First-principles data

Ti (0001) (P63/mmc) on Cu2MgSiSe4 (010) (Pmn21) was studied in r2SCAN+rVV10 (remark: this method failed a lab check: work of separation), where its work of separation equals 2.65 J/m².